{"formula": "LiAlGe", "sg": "P4/nmm", "xc": "PET-OMat-S (machine-learned potential)", "elastic stiffness coefficient c44 [GPa]": 18.15, "Poisson's ratio (Voigt–Reuss–Hill average)": 0.285, "polycrystalline longitudinal sound velocity [km s⁻¹]": 4.543, "v_t (polycrystal) [km s⁻¹]": 2.491, "θ_D^el [K]": 313.2}
{"formula": "PtCu3", "sg": "Pm-3m", "case": "under uniaxial strain of +1.2% in the [001] direction", "xc": "RPBE", "volume per atom [Å³/atom]": 13.4}
{"formula": "half-Heusler MgNiSb", "sg": "F-43m", "xc": "DFT-PBEsol", "volume per atom [Å³/atom]": 18.1}
{"formula": "rock-salt BaS", "sg": "Fm-3m", "case": "-0.75% biaxial strain in the (111) plane", "xc": "DFT-PBEsol", "wavenumber of the lowest-lying optical phonon at the Brillouin zone centre (negative if imaginary) [cm⁻¹]": 149.0, "mean κ_lat (T = 300 K) [W m-1 K-1]": 7.797, "lattice thermal conductivity κ_⊥ (normal to c) at room temperature [W m-1 K-1]": 7.789, "lattice thermal conductivity in the c direction at room temperature [W m-1 K-1]": 7.815, "Tr(κ_L)/3 at room temperature with zero isotopic mass variance [W m-1 K-1]": 7.844}